formula  space group  system  method  remark  result
amorphous Sb19Ga15Se37Te29  -  -  a learned potential  -  mass density ρm 5.310 g/cm^3; total atom concentration 32.028 atoms/nm³
Eu₃Ag₂(310) surface  No. 127  Ag termination above 2 Eu  r2SCAN meta-GGA  -  mean in-plane tensile surface stress 0.3 N/m
PrSbO4  P21/c  121Sb Mössbauer spectrum  r2SCAN meta-GGA  -  δ(Sb) relative to InSb 7.97 mm/s; signed quadrupole coupling constant (QCC) of Sb 2.04 mm/s; electric field gradient Vzz at Sb -4.65 ×10²¹ V/m²; Sb quadrupolar asymmetry parameter ηQ 0.83
Sc₃PTe₂  No. 15  -  r2SCAN meta-GGA  -  average atomic basin volume of scandium from Bader analysis 11.9 Å³; average atomic basin volume of phosphorus from Bader analysis 30.2 Å³; average atomic basin volume of tellurium from Bader analysis 36.5 Å³
(NH₄)₄HgBr₆  No. 128  -  r2SCAN+rVV10  -  electric field gradient Vzz at N 0.28 ×10²¹ V/m²; N quadrupolar asymmetry parameter ηQ 0.88; magnitude of the N quadrupole coupling constant 0.138 MHz; position of the highest-frequency peak in the nitrogen NQR spectrum 0.134 MHz
SrPd₇Sn₂P₂  No. 12  -  r2SCAN meta-GGA  -  R at λ = 450 nm 40 %; R at λ = 550 nm 48 %; R at λ = 633 nm 49 %; R at λ = 650 nm 50 %
VSbSe₃  No. 62  -  HSE06 hybrid DFT  -  theoretical energy gap 0.79 eV
NiCu₃(010) surface  No. 47  2 Cu termination above NiCu  r2SCAN meta-GGA  -  workfunction 4.61 eV
TbCrTeO₆(10-10) surface  No. 163  Cr (out of CrTe) termination above half a plane of O, half a plane of O, Te (out of CrTe) and Tb₂O₄, from the bulk band edges  r2SCAN+U  4f levels left out  valence band maximum below the vacuum level 5.89 eV
AlGa5N5As  P3m1  -  MS-PBEl  doubtful: the k-mesh, or the interpolation on it, may be too coarse  electronic density of states near the Fermi level (within about 0.4 eV) 0.087 states/eV per atom
Na(100)/CrB₄(100), coincidence cell 4  -  -  r2SCAN+rVV10  -  ideal work of separation 1.88 J/m²; shortest interatomic distance across the interface 2.38 Å; ΔΦ (Na relative to CrB₄) -1.76 eV
BaPd₂P₂  No. 123  -  r2SCAN meta-GGA  -  mean force-constant self-term for Ba 54 N/m; mean force-constant self-term for Pd 99 N/m; mean force-constant self-term for P 119 N/m